Formula; Symmetry; Theory; C_V(298 K) from r2SCAN harmonic phonons [J/(mol K)]
ThBeB₂O₆; Pca2₁; r2SCAN, harmonic, at constant volume; 138